Simulation summary

Q: What does AMSET without the carriers' screening of phonons (r²SCAN's bands fitted to HSE06's, with spin-orbit coupling) give for alpha-magnesium nitride?
A: The share of polar phonons in the pure crystal's scattering of holes at 900 K is 80 %, the ratio of the best axis's peak power factor with holes at 900 K by AMSET to the worst axis's at that doping is 1.0, the peak power factor with holes at 900 K by AMSET along the best axis is 6.0 μW/(cm K²), the conductivity with 10¹⁹ holes per cm³ at 900 K by AMSET is 1 S/cm and the mobility with 10¹⁹ holes per cm³ at 900 K by AMSET is 1 cm²/(V s).